First-principles data

1. La₃Rh₄As₄ [Pmmm, orthorhombic]: DFT-r2SCAN ρ 8.39 g/cm^3, E_coh 5.29 eV per atom, electronic density of states at the Fermi level N(EF) 0.289 per eV per atom